First-principles data

Y2CuAuO4 [P-6m2] by DFT (r2SCAN) => volume 15.9 Å³ per atom
CoIr2Pt [P4mm] by DFT (r2SCAN) => energy of formation 0.02 eV per atom